DFT results

r2SCAN+DMFT at 600 K with a fixed double counting predicts that FePd2Pt (space group P4/mmm) (double counting: fixed, bands: r2scan, kelvin: 600) has a relative DMFT spectral weight of the magnetic ions at the poorer gap edge (taken as 0 for no gap or a gap set by a wide band) of 0.00 % and a mean long-time local moment on iron in dynamical mean-field theory of 2.95 μ_B.
r2SCAN+DMFT at 600 K predicts that Mo2Si2O7 (space group C2/m) (double counting: following, bands: r2scan, kelvin: 600) has a relative DMFT spectral weight of the magnetic ions at the poorer gap edge (taken as 0 for no gap or a gap set by a wide band) of 85 %.
PBEsol+DMFT at 600 K with a fixed double counting predicts that Co6 Pt1 Rh1 (space group P4/mmm) has a relative DMFT spectral weight of the magnetic ions at the poorer gap edge (taken as 0 for no gap or a gap set by a wide band) of 0.00 %.
r2SCAN+DMFT at 600 K with a fixed double counting gives B2 PdAl (space group Pm-3m) a relative DMFT spectral weight of the magnetic ions at the poorer gap edge (taken as 0 for no gap or a gap set by a wide band) of 0.00 %.
PBEsol+DMFT at 600 K with a fixed double counting gives Nb3 Se2 (space group I4/mmm) a relative DMFT spectral weight of the magnetic ions at the poorer gap edge (taken as 0 for no gap or a gap set by a wide band) of 0.00 %.
r2SCAN+DMFT at 600 K with a fixed double counting predicts that Fe5 Ni2 (space group R-3m) (double counting: fixed, kelvin: 600) has a relative DMFT spectral weight of the magnetic ions at the poorer gap edge (taken as 0 for no gap or a gap set by a wide band) of 0.00 %.
PBEsol+DMFT at 600 K with a fixed double counting gives Nb7 S8 (space group P3m1) a relative DMFT spectral weight of the magnetic ions at the poorer gap edge (taken as 0 for no gap or a gap set by a wide band) of 0.00 %.
r2SCAN+DMFT at 600 K with a fixed double counting gives Co2Rh (space group Pnma) (double counting: fixed, bands: r2scan, kelvin: 600) a relative DMFT spectral weight of the magnetic ions at the poorer gap edge (taken as 0 for no gap or a gap set by a wide band) of 0.00 %.
PBEsol+DMFT at 600 K with U = 8.5 eV and a fixed double counting predicts that Ni2 P4 Sr1 (space group Fddd) (u: 8.5, double counting: fixed, bands: pbesol, kelvin: 600) has a relative DMFT spectral weight of the magnetic ions at the poorer gap edge (taken as 0 for no gap or a gap set by a wide band) of 0.00 %.
PBEsol+DMFT at 600 K with a fixed double counting predicts that Co3 Ga2 Ge2 (space group Immm) has a relative DMFT spectral weight of the magnetic ions at the poorer gap edge (taken as 0 for no gap or a gap set by a wide band) of 0.00 %.
PBEsol+DMFT at 600 K with a fixed double counting predicts that Mn2 Se3 (space group C2/m) has a relative DMFT spectral weight of the magnetic ions at the poorer gap edge (taken as 0 for no gap or a gap set by a wide band) of 0.00 %.
PBEsol+DMFT at 600 K with a fixed double counting predicts that Mn2 Ti1 (space group P63/mmc) (double counting: fixed, kelvin: 600) has a relative DMFT spectral weight of the magnetic ions at the poorer gap edge (taken as 0 for no gap or a gap set by a wide band) of 0.00 %.